Calculated properties

According to r2SCAN meta-GGA, Ag6GeO4(SeO4) (space group I41/amd) (at 300 K) has a lattice thermal conductivity along the a axis of 1.0 W/(m·K), a κ$_{L}$,b of 1.0 W/(m·K) and a κ$_{lat}$ (c axis) of 0.97 W/(m·K).

At the r2SCAN meta-GGA level, BiAl2S4 (bismuth aluminum sulfide) (space group No. 126) (temperature: 600 K) shows a lattice thermal conductivity along the a axis of 1.9 W/(m·K), a κ$_{L}$,b of 1.9 W/(m·K) and a κ$_{lat}$ (c axis) of 4.2 W/(m·K).

According to r2SCAN+U, AgMgCrF6 (space group P-31c) (at 600 K) has a lattice thermal conductivity along the a axis of 1.6 W/(m·K), a κ$_{L}$,b of 1.6 W/(m·K) and a κ$_{lat}$ (c axis) of 0.70 W/(m·K).

According to r2SCAN meta-GGA, alpha-MnS (space group Fm-3m) (at 300 K) (remark: These force constants put the top of the spectrum at 303 cm⁻¹, where frozen waves give 320, so the fit is doubtful) has a lattice component of thermal conductivity (κ$_{l}$) of 5.9 W/(m·K), a phonon thermal conductivity of the isotopically pure crystal of 5.9 W/(m·K), a phonon thermal conductivity for a grain size of 100 nm of 3.3 W/(m·K), a thermal diffusivity α (lattice only) of 2.6 mm²/s, an isochoric heat capacity per unit volume of 2.25 MJ/(m³ K) and a heat-capacity-weighted anharmonic linewidth-to-frequency ratio in percent of 6.6.

According to r2SCAN meta-GGA, Ba$_{3}$Sc$_{2}$F$_{12}$ (space group P4/mbm) (for T = 300 K) has a lattice thermal conductivity along the a axis of 1.8 W/(m·K), a κ$_{L}$,b of 1.8 W/(m·K) and a κ$_{lat}$ (c axis) of 2.0 W/(m·K).

At the r2SCAN meta-GGA level, podlesnoite (BaCa$_{2}$(CO$_{3}$)$_{2}$F$_{2}$) (for T = 600 K) shows a lattice component of thermal conductivity (κ$_{l}$) of 1.3 W/(m·K), a phonon thermal conductivity of the isotopically pure crystal of 1.3 W/(m·K), a phonon thermal conductivity for a grain size of 100 nm of 1.2 W/(m·K), a thermal diffusivity α (lattice only) of 0.47 mm²/s, an isochoric heat capacity per unit volume of 2.71 MJ/(m³ K) and a heat-capacity-weighted anharmonic linewidth-to-frequency ratio in percent of 7.4.

According to r2SCAN meta-GGA, MgHgO$_{2}$ (space group C2/c) (for T = 600 K) has a lattice component of thermal conductivity (κ$_{l}$) of 5.6 W/(m·K), a phonon thermal conductivity of the isotopically pure crystal of 5.6 W/(m·K), a phonon thermal conductivity for a grain size of 100 nm of 4.5 W/(m·K), a thermal diffusivity α (lattice only) of 1.9 mm²/s, an isochoric heat capacity per unit volume of 3.00 MJ/(m³ K) and a heat-capacity-weighted anharmonic linewidth-to-frequency ratio in percent of 5.7.

According to r2SCAN meta-GGA, AuSbO3 (space group C2/m) (at 300 K) has a lattice component of thermal conductivity (κ$_{l}$) of 16 W/(m·K), a phonon thermal conductivity of the isotopically pure crystal of 16 W/(m·K), a phonon thermal conductivity for a grain size of 100 nm of 8.6 W/(m·K), a thermal diffusivity α (lattice only) of 7.7 mm²/s, an isochoric heat capacity per unit volume of 2.04 MJ/(m³ K) and a heat-capacity-weighted anharmonic linewidth-to-frequency ratio in percent of 0.95.

At the r2SCAN meta-GGA level, KNaThF$_{6}$ (space group P$\bar{3}$) (for T = 300 K) shows a lattice thermal conductivity along the a axis of 1.4 W/(m·K), a κ$_{L}$,b of 1.4 W/(m·K) and a κ$_{lat}$ (c axis) of 0.83 W/(m·K).

According to r2SCAN meta-GGA, AlCrRhO$_{6}$ (space group P4$_{2}$nm) (for T = 300 K) has a lattice component of thermal conductivity (κ$_{l}$) of 20 W/(m·K), a phonon thermal conductivity of the isotopically pure crystal of 20 W/(m·K), a phonon thermal conductivity for a grain size of 100 nm of 11 W/(m·K), a thermal diffusivity α (lattice only) of 6.6 mm²/s, an isochoric heat capacity per unit volume of 3.05 MJ/(m³ K) and a heat-capacity-weighted anharmonic linewidth-to-frequency ratio in percent of 1.0.

At the r2SCAN+U level, Cr$_{2}$MoSiO$_{6}$ (space group P1) (for T = 300 K) shows a lattice thermal conductivity along the a axis of 11 W/(m·K), a κ$_{L}$,b of 11 W/(m·K) and a κ$_{lat}$ (c axis) of 12 W/(m·K).

According to r2SCAN+U, Ni$_{3}$Mo$_{2}$O$_{8}$(TeO$_{3}$) (space group C2/m) (for T = 300 K) has a lattice thermal conductivity along the a axis of 5.3 W/(m·K), a κ$_{L}$,b of 4.9 W/(m·K) and a κ$_{lat}$ (c axis) of 3.9 W/(m·K).

At the r2SCAN+rVV10 level, BaCaMgAs$_{2}$ (space group Cmc2$_{1}$) (for T = 600 K) shows a lattice thermal conductivity along the a axis of 1.5 W/(m·K), a κ$_{L}$,b of 0.95 W/(m·K) and a κ$_{lat}$ (c axis) of 1.1 W/(m·K).

According to r2SCAN meta-GGA, RhSnS (space group P2$_{1}$/c) (for T = 600 K) has a lattice thermal conductivity along the a axis of 6.9 W/(m·K), a κ$_{L}$,b of 6.5 W/(m·K) and a κ$_{lat}$ (c axis) of 6.9 W/(m·K).

According to r2SCAN meta-GGA, Al$_{5}$P$_{3}$S$_{3}$ (space group Pmm2) (for T = 300 K) has a lattice thermal conductivity along the a axis of 40 W/(m·K), a κ$_{L}$,b of 16 W/(m·K) and a κ$_{lat}$ (c axis) of 24 W/(m·K).

According to r2SCAN+U, ZnCoP$_{2}$O$_{7}$ (space group P2$_{1}$/c) (for T = 600 K) has a lattice thermal conductivity along the a axis of 2.1 W/(m·K), a κ$_{L}$,b of 1.8 W/(m·K) and a κ$_{lat}$ (c axis) of 2.1 W/(m·K).

At the r2SCAN meta-GGA level, CuScSnS$_{4}$ (space group Imma) (for T = 600 K) shows a lattice component of thermal conductivity (κ$_{l}$) of 2.3 W/(m·K), a phonon thermal conductivity of the isotopically pure crystal of 2.3 W/(m·K), a phonon thermal conductivity for a grain size of 100 nm of 1.5 W/(m·K), a thermal diffusivity α (lattice only) of 1.1 mm²/s, an isochoric heat capacity per unit volume of 1.98 MJ/(m³ K) and a heat-capacity-weighted anharmonic linewidth-to-frequency ratio in percent of 6.5.

According to r2SCAN meta-GGA, Ca$_{3}$InN$_{3}$ (space group Cmcm) (for T = 300 K) has a lattice thermal conductivity along the a axis of 5.3 W/(m·K), a κ$_{L}$,b of 4.6 W/(m·K) and a κ$_{lat}$ (c axis) of 6.0 W/(m·K).

According to r2SCAN+rVV10, Ba3Ag2S4 (space group C2/m) (at 300 K) has a lattice thermal conductivity along the a axis of 0.92 W/(m·K), a κ$_{L}$,b of 1.1 W/(m·K) and a κ$_{lat}$ (c axis) of 1.0 W/(m·K).

At the r2SCAN+U level, MgFeAlO$_{4}$ (space group P4$_{1}$22) (for T = 600 K) shows a lattice component of thermal conductivity (κ$_{l}$) of 9.2 W/(m·K), a phonon thermal conductivity of the isotopically pure crystal of 9.3 W/(m·K), a phonon thermal conductivity for a grain size of 100 nm of 5.8 W/(m·K), a thermal diffusivity α (lattice only) of 2.5 mm²/s, an isochoric heat capacity per unit volume of 3.72 MJ/(m³ K) and a heat-capacity-weighted anharmonic linewidth-to-frequency ratio in percent of 2.7.

At the r2SCAN meta-GGA level, Na4BiIn3S8 (space group R-3m) (at 300 K) shows a lattice thermal conductivity along the a axis of 1.9 W/(m·K), a κ$_{L}$,b of 1.9 W/(m·K) and a κ$_{lat}$ (c axis) of 1.1 W/(m·K).

At the r2SCAN meta-GGA level, Ca$_{2}$NiN$_{2}$ (space group I4/mmm) (for T = 300 K) shows a lattice thermal conductivity along the a axis of 12 W/(m·K), a κ$_{L}$,b of 12 W/(m·K) and a κ$_{lat}$ (c axis) of 18 W/(m·K).

According to r2SCAN meta-GGA, BaY$_{2}$GeN$_{4}$ (space group Cmcm) (for T = 300 K) has a lattice component of thermal conductivity (κ$_{l}$) of 7.5 W/(m·K), a phonon thermal conductivity of the isotopically pure crystal of 7.6 W/(m·K), a phonon thermal conductivity for a grain size of 100 nm of 4.7 W/(m·K), a thermal diffusivity α (lattice only) of 3.4 mm²/s, an isochoric heat capacity per unit volume of 2.18 MJ/(m³ K) and a heat-capacity-weighted anharmonic linewidth-to-frequency ratio in percent of 1.7.

At the r2SCAN meta-GGA level, CdSc$_{2}$S$_{4}$ (space group Fd$\bar{3}$m) (for T = 300 K) shows a lattice component of thermal conductivity (κ$_{l}$) of 6.8 W/(m·K), a phonon thermal conductivity of the isotopically pure crystal of 6.8 W/(m·K), a phonon thermal conductivity for a grain size of 100 nm of 3.5 W/(m·K), a thermal diffusivity α (lattice only) of 4.0 mm²/s, an isochoric heat capacity per unit volume of 1.68 MJ/(m³ K) and a heat-capacity-weighted anharmonic linewidth-to-frequency ratio in percent of 1.5.